Calculated properties

Ti2GaSb3 (P-4m2) by LAK => heat of formation -0.3 eV per atom
RuIr7 (Fm-3m) by revTPSS => heat of formation 0.0 eV per atom